r2SCAN shifted to the HSE06 gap gives AgPd2F6 (space group P42/mnm, tetragonal) a refractive index n (λ → ∞) of 2.82, an optical dielectric constant of 7.95, a refractive index at a wavelength of 589 nm of 2.62, a zero-frequency electronic birefringence Δn(0) of 0.286, a birefringence Δn at 589 nm of 0.363 and a direct absorption onset at α = 1 μm⁻¹ of 1.28 eV.
r2SCAN+rVV10 predicts that CaBiS2F (space group P4/nmm) has a hole effective mass in the ab plane of 0.12 m_e and a hole mass parallel to the c-axis of 17 m_e.
r2SCAN meta-GGA gives the (0001) surface of Gd2V2O2Se3 (space group R-3m) (remark: perhaps lowered by a distortion) a surface energy γ of 1.32 J m-2.
r2SCAN shifted to the HSE06 gap predicts that PtSnO4 (space group I41md, tetragonal) has a refractive index n (λ → ∞) of 2.36, an optical dielectric constant of 5.58, a refractive index at a wavelength of 589 nm of 2.48, a zero-frequency electronic birefringence Δn(0) of 0.129, a birefringence Δn at 589 nm of 0.124 and a direct absorption onset at α = 1 μm⁻¹ of 2.97 eV.
r2SCAN+rVV10 gives BiUSe4 (space group C2/m, monoclinic) a net spin moment of 0.00 μ_B/atom.
HSE06 hybrid DFT predicts that a fluorine-on-oxygen substitution in hexagonal ZnTiO3 (remark: further charges may be stable) has a (+/0) level relative to the valence band maximum of 3.94 eV and a (+/0) level's depth below the conduction band minimum of 0.94 eV.
r2SCAN meta-GGA gives Sc4Pd5Pt (space group C2/m, monoclinic) a mass density of 8.87 g/cm3.
r2SCAN + spin-orbit coupling gives holes in m-HfO2 a Seebeck coefficient α for a doping density of 1e+18/cm³ at 600 K of 754 μV K⁻¹, a Seebeck coefficient α for a doping density of 1e+19/cm³ at 600 K of 556 μV K⁻¹, a Seebeck coefficient α for a doping density of 1e+20/cm³ at 600 K of 358 μV K⁻¹ and a Seebeck coefficient α for a doping density of 1e+21/cm³ at 600 K of 163 μV K⁻¹.